r²SCAN+U run on Cu2MgMn3O8 (P4332, no. 212) finished: absolute difference between majority- and minority-spin VBM energies = 0.29 eV, opposite-spin conduction band edge above the CBM = 1.08 eV